Computed values

CoIr3 (space group Pm-3m), +2.4% biaxial strain in the (001) plane by WC -> DOS within ~0.2 eV of EF 1.515 states/eV per atom, mean Fermi velocity ⟨vF⟩ 3.810 10⁵ m/s
amorphous cobalt-iron-boron (59 at.% Co, 11 at.% Fe and 30 at.% B) by DFT-r2SCAN (remark: a learned potential made the glass; this method failed its lab check) -> vibrational thermal conductivity κ_vib (300 K) 0.95 W/(m K)
Ba6SrZr(BO3)6 (space group R-3), La on Ba's site by r²SCAN with HSE06 band edges -> number of unpaired electrons in the +1 charge state 0.00, number of unpaired electrons in the 0 charge state 1, number of unpaired electrons in the -1 charge state 0.00, number of unpaired electrons in the -2 charge state 1
Sr2IrB10 (space group Pbam) by DFT-r2SCAN -> computed band gap in the presence of spin-orbit coupling 0.00 eV
ordered Sr2CuW0.8Mo0.2O6 (space group I4/m, tetragonal) by DFT-r2SCAN -> magnitude of ms(Cu) with SOC 0.68 μ_B
Ca4ScIn5 (space group P4/mmm) by DFT-r2SCAN -> spectral width of the hyperbolic regime 0.00 eV, average interband ε₂ between 800 and 2500 nm 25
ordered Cd0.5Mg0.5S0.25Te0.75 (space group Pmm2, orthorhombic) by DFT-PBEsol -> mean atomic volume 31 A^3/atom
Bi2Sb4SeTe8 (space group C2/m, monoclinic), atomically thin sheet, 1 layer by PBEsol+D3(BJ) -> VBM depth below vacuum 5.0 eV
TaPd3Au2 (space group Cmmm, orthorhombic) by DFT-r2SCAN -> absorptive part of the interband relative permittivity at 0.5 eV 28, absorptive part of the interband relative permittivity at 0.75 eV 31, absorptive part of the interband relative permittivity at 1 eV 42, absorptive part of the interband relative permittivity at 1.25 eV 39, absorptive part of the interband relative permittivity at 1.5 eV 34, absorptive part of the interband relative permittivity at 2 eV 28
SrHgBr4 (space group I4_1/a, tetragonal) by r²SCAN+rVV10 -> me* (∥ ab) 0.33 mₑ, effective electron mass in the c direction 0.51 mₑ
Y4Ir4Ga (space group C2/m, monoclinic) by optB88-vdW -> DOS within ~0.4 eV of EF 0.588 states/eV per atom
La4SnBiTe2 (space group P2/m, monoclinic) by r²SCAN+rVV10 -> ⟨V_Bader⟩(La) 25.1 Å^3, ⟨V_Bader⟩(Sn) 45.2 Å^3, ⟨V_Bader⟩(Bi) 45.9 Å^3, ⟨V_Bader⟩(Te) 44.5 Å^3
AcSn3 (space group I4/mmm, tetragonal), (100) slab by DFT-r2SCAN -> vacuum work function 3.8 eV
Ba2Mg3Ga (space group R-3m) by DFT-r2SCAN -> ħω_p 3.34 eV, rms band velocity at the Fermi level 4.04 ×10⁵ m/s, λ × ρ0 19.3 ×10⁻¹⁶ Ω m², ωp,min 3.19 eV, largest intraband plasma frequency 3.63 eV, resistivity scaling figure of merit ρλ for the best axis 16.4 ×10⁻¹⁶ Ω m²
La4In3Sn (space group I4/mmm) by DFT-r2SCAN -> ε′(633 nm) -7.5, optical dielectric constant (imaginary part, 633 nm) 20
Al2C (space group P-3m1, trigonal) by BEEF-vdW -> mean atomic volume 12 A^3/atom
LuHCl (space group R-3m, rhombohedral), atomically thin sheet, 1 layer by r²SCAN+D3(BJ) -> formation energy from the elements -1.6 eV per atom
Ba3Al2P4 (space group C2/c, monoclinic) by DFT-r2SCAN -> ρ_calc 3.89 g/cm³, energy above the convex hull of competing phases 9 meV/atom, cohesive energy 4.16 eV per atom [measured: Ba3Al2P4 (orthorhombic): density = 4.042 g/cm³ (200 K, calculated from X-ray cell)]
Rb4AgBr3 (space group Cmmm, orthorhombic) by r²SCAN+rVV10 -> c-axis hole effective mass 0.76 mₑ, b-axis hole mass mh,b 23 mₑ
Te2Se (space group P6_3mc, hexagonal) by r²SCAN+rVV10 -> elastic shear modulus 14 GPa, Young's modulus 36 GPa
Zr3Ag4Zn2 (space group Cccm, orthorhombic) by r²SCAN+rVV10, Reuss's bound at 300 K -> r2SCAN Reuss-averaged bulk modulus at 300 K 111.4 GPa
hexagonal Bi2Ge2Te5 by r²SCAN+rVV10 -> me* (∥ ab) 0.14 mₑ, effective electron mass in the c direction 0.62 mₑ
Hg3In3As2PSe3 (space group Cm) by HSEsol -> hole effective mass (harmonic mean over directions) 0.105 mₑ, formation energy referenced to the R3m phases of HgInAsSe and HgInPSe -0.230 meV/atom
BaNi2S3 (space group Cmcm) by DFT-r2SCAN -> net magnetization 0.0 μB/atom
CHCl3 (space group Pnma, orthorhombic) by r²SCAN+rVV10 -> elastic shear modulus 5.6 GPa, Young's modulus 14.1 GPa, lateral contraction ratio ν 0.26, ρ_calc 2.05 g/cm³, bulk modulus 9.7 GPa, universal anisotropy factor AU 0.29
SnGeS3 (space group P21/c) by r²SCAN+rVV10 -> vibrational free energy at 50 K 36 meV/atom, vibrational free energy at 100 K 32 meV/atom, vibrational free energy at 200 K 12 meV/atom, vibrational free energy at 298 K -18 meV/atom, vibrational free energy at 600 K -150 meV/atom, vibrational free energy at 1000 K -384 meV/atom
ordered SbTe0.5Se2.5 (space group Cmcm, orthorhombic) by r²SCAN+rVV10 -> main component Vzz of the EFG tensor at Sb -6.03 ×10²¹ V/m², EFG asymmetry parameter η at the Sb site 0.01, Sb quadrupolar coupling magnitude 79.2 MHz, Sb NQR frequency ν_NQR (highest line) 23.7 MHz, main component Vzz of the EFG tensor at Te 9.75 ×10²¹ V/m², EFG asymmetry parameter η at the Te site 0.70
C8H26Br6O4S4Te (space group P-1, triclinic) by r²SCAN+rVV10 -> 44 component of the elastic stiffness tensor in Voigt notation 5.6 GPa, 55 component of the elastic stiffness tensor in Voigt notation 6.2 GPa, 66 component of the elastic stiffness tensor in Voigt notation 5.7 GPa, 14 component of the elastic stiffness tensor in Voigt notation -0.8 GPa, 15 component of the elastic stiffness tensor in Voigt notation -1.1 GPa, 16 component of the elastic stiffness tensor in Voigt notation -0.1 GPa
Sr4SbBiO (space group I4mm, tetragonal) by DFT-PBEsol (remark: doubtful) -> static k value 20
VZn3 (space group P4/mmm, tetragonal) by DFT-r2SCAN -> resistivity × MFP, worst axis 26.1 ×10⁻¹⁶ Ω m²
PbRuO3 (space group Pnma), at 2 GPa by DFT-PBEsol -> net magnetization 0.2 μB/atom
LaRh2PtB (space group P4/mmm, tetragonal) by DFT-r2SCAN -> minimum platinum–boron bond distance d_min 2.13 Å, minimum rhodium–boron bond distance d_min 2.16 Å, minimum lanthanum–rhodium bond distance d_min 3.03 Å